| Formula | Space group | System | Theory | Median speed of heat-carrying phonons along the highest-κ direction [km/s] | Median lifetime of the phonons responsible for heat conduction along the easiest heat-flow direction [ps] |
|---|---|---|---|---|---|
| Gd3WO6Cl3 | P63/m | at 600 K | r²SCAN | 2.1 | 1.5 |